Computed values

With r2SCAN, we obtain for MgCdSe2 [P-4m2] a constant-volume temperature coefficient of the bandgap at room temperature of -0.57 meV/K, a band gap ZPR at fixed lattice parameters of -89 meV and a fixed-lattice el-ph ΔEg(300 K) including ZPR of -217 meV. Calculations on phenacite-type germanium(IV) nitride with r2SCAN yield a constant-volume temperature coefficient of the bandgap at room temperature of -0.59 meV/K, a band gap ZPR at fixed lattice parameters of -358 meV and a fixed-lattice el-ph ΔEg(300 K) including ZPR of -456 meV.